DFT-LDA predicts that Ag2 Al3 Zn3 [R32] has a unit cell volume (hexagonal axes) of 363.6 Å³, a number of atoms in the cell of 24 and a volume per atom of 15.15 Å³.
HSE06 hybrid DFT gives Ge5 Nb2 Si1 V1 [C2] a volume of the unit cell of 272.7 Å³, a number of formula units Z of 2 and a volume per atom of 15.15 Å³.
DFT (PBEsol) predicts that Al3 Eu2 Ga1 [R-3m] has a cell volume (hexagonal axes, 18 atoms) of 371.1 Å³.
r2SCAN meta-GGA predicts that Mn1 Ni1 Si2 [Cm] has a cell volume (Z = 2) of 88.48 Å³.
r2SCAN meta-GGA predicts that LiAg3 [Pm-3m] has a volume of the conventional unit cell of 66.42 Å³ and a number of atoms in the cell of 4.
HSE06 hybrid DFT gives N4 S3 Se1 Sr10 [P1] a unit cell volume of 457.2 Å³, a number of formula units Z of 1 and a volume per atom of 25.40 Å³.
DFT (PBEsol) predicts that Ba1 C1 Ge1 O1 [P3m1] has a unit-cell volume of 79.95 Å³, a number of formula units Z of 1 and a volume per atom of 19.99 Å³.
SOGGA predicts that Ge1 In2 S4 Sn1 [P2/m] has a unit cell volume of 169.5 Å³, a number of formula units Z of 1 and a volume per atom of 21.19 Å³.